TlCuCl2F [Cmme] by r2SCAN+rVV10 => unit-cell volume (20 atoms) 401.0 Å³, volume per atom 20.05 Å³